Calculated properties

Within DFT-HSE06, orthorhombic Ga2SiO5 (Pnma) is found to have a magnetic moment of 0.00 μB/formula unit.
Within DFT-r2SCAN, tetragonal W2FePd (P4/nmm) is found to have a net moment m per formula unit of 0.00 μB.
rhombohedral CuHf4N3 (R-3m) was studied in DFT-r2SCAN, where its magnetic moment equals 0.00 μB/formula unit.
orthorhombic PbGa4O7 (Pmn21) was studied in DFT-r2SCAN, where its total spin moment equals 0.00 μB per formula unit.
Within r2SCAN+rVV10, Mg2O(SO4) (C2/m) is found to have a total spin moment of 0.00 μB/formula unit.
Within DFT-r2SCAN, cubic perovskite BaFeO3 is found to have a net magnetic moment of 3.99 μB per formula unit.
Within r2SCAN+rVV10, orthorhombic potassium metasilicate (K2SiO3) (Cmcm) is found to have a net moment per formula unit of 0.00 μB.
Within DFT-r2SCAN, orthorhombic La2Ir2Ga (Cmce) is found to have a magnetic moment of 0.00 μB/formula unit.